| Formula | Symmetry | Theory | Result |
|---|---|---|---|
| cubic RaTaO₃ | Pm3̄m | r²SCAN | unit cell volume 70.70 Å³; number of formula units Z 1 |
| orthorhombic Ba₃Ag₂Sn₃ | Cmcm | r²SCAN | volume of the unit cell 1089 Å³; number of atoms in the cell 32 |
| L10 TiGa | P4/mmm | PBE | cell volume V 31.59 Å³; number of formula units Z 1; volume per atom 15.80 Å³ |
| Ba2SnS4 | Ama2 | MACE-MPA-0 (machine-learned potential) | unit cell volume (Z = 4) 881.6 Å³ |
| trigonal PdAu₃In | P3m1 | r²SCAN | unit-cell volume (Z = 1) 98.88 Å³ |
| PtAl7 | C2/m | PET-OMat-S (machine-learned potential) | unit cell volume 252.1 Å³; number of atoms in the cell 16 |
| cubic BaBi₂O₄ | Fd3̄m | r²SCAN | unit cell volume 1098 Å³; number of atoms in the cell 56 |
| orthorhombic BaLa₃Ga₄ | Pmmn | r²SCAN | conventional cell volume 480.5 Å³; number of formula units Z 2 |
| trigonal Al₂NP | P3m1 | r²SCAN | cell volume 59.94 Å³; number of atoms in the cell 4 |
| tetragonal ZnInGaTe₄ | I4̄ | LDA | cell volume (Z = 2) 417.6 Å³ |
| YNi4Ge | Cmmm | PBEsol | unit-cell volume 162.4 Å³; number of formula units Z 2; volume per atom 13.53 Å³ |
| tetragonal ScGaN₂ | P4/mmm | MACE-MPA-0 (machine-learned potential) | unit cell volume 43.27 Å³; number of formula units Z 1 |